PtCrTe4 (P2/m)
functional: r2SCAN+rVV10
net magnetization: 0.00 μB/atom

FeCo3B4 (Cm)
functional: DFT-LDA
net magnetization: 0.05 μB/atom

Tl2S (R3m)
functional: vdW-DF-cx
net magnetization: 0.00 μB/atom

Ti4AlBi2 (I4/mcm)
functional: r²SCAN
net magnetization: 0.55 μB/atom

SrCu2SiS4 (P3121)
functional: r²SCAN
net magnetization: 0.00 μB/atom

ferrous sulphite (FeSO3) (R-3)
functional: r2SCAN+U
net magnetization: 0.00 μB/atom

GeVTe3 (R-3)
functional: r2SCAN+rVV10
net magnetization: 0.40 μB/atom

CeRu2P2 (I4/mmm)
functional: r²SCAN
net magnetization: 0.13 μB/atom

MgFe3Ni3P4 (P-6m2)
functional: r²SCAN
net magnetization: 0.00 μB/atom

Hg2TcCl8 (C2/m)
functional: r2SCAN+rVV10
net magnetization: 0.00 μB/atom

WRhCoCu (F-43m), on the lattice of NbRhCoCu
functional: SCAN
net magnetization: 0.28 μB/atom

FeIr2Zn (R-3m), spins up-up-down-down
functional: HSE
net magnetization: 0.00 μB/atom

MgZrO3 (R-3)
functional: r2SCANh
net magnetization: 0.00 μB/atom

Y3HgTe2 (Immm)
functional: r2SCAN+rVV10
net magnetization: 0.00 μB/atom

La2CuPdO6 (P2_1/c)
functional: r2SCAN+U
net magnetization: 0.00 μB/atom

Sc3Mg6Ag (P2_1/m)
functional: r²SCAN
net magnetization: 0.09 μB/atom

La3CeCu2O8 (Amm2), 4 GPa
functional: HSE
net magnetization: 0.01 μB/atom

TmMoO4 (C2/c)
functional: r²SCAN
remark: 4f moments left out
net magnetization: 0.00 μB/atom

YbMnSi2O7 (C2)
functional: r2SCAN+U
net magnetization: 0.45 μB/atom

MgHg3Te4 (P-43m)
functional: r2SCAN+rVV10
net magnetization: 0.00 μB/atom

VPtO4 (I41md)
functional: HSE
remark: not the ground state
net magnetization: 0.00 μB/atom

Zr4Fe6RuAl (P-3m1)
functional: r²SCAN
net magnetization: 0.00 μB/atom

K2Ni2HfSe4 (P-1)
functional: r²SCAN
net magnetization: 0.00 μB/atom

Cu2UO2(AsO4)2 (C2/m)
functional: r²SCAN
net magnetization: 0.00 μB/atom

L12 Fe3Ga
functional: r²SCAN
net magnetization: 1.82 μB/atom

Ca2Al5F19 (P2_1/m)
functional: r²SCAN
net magnetization: 0.00 μB/atom

Sc4Cr2In3C3 (C2/c)
functional: r²SCAN
net magnetization: 0.00 μB/atom

CoPt3Cu4 (C2)
functional: HSE
net magnetization: 0.35 μB/atom

BaSc2FeO6 (R-3)
functional: HSE03
net magnetization: 0.20 μB/atom

LaCoSb2 (P4/nmm), (100) facet, 10.9 Å thick film
functional: r²SCAN
net magnetization: 0.36 μB/atom

PtAg2 (P-3m1)
functional: OFR2
net magnetization: 0.00 μB/atom

cubic Laves phase uranium dialuminide
functional: TM
net magnetization: 0.84 μB/atom